Simulation summary

r²SCAN gives Bi2Cu2O2TeSe [P4mm] an orientationally averaged clamped-ion permittivity of 14.68.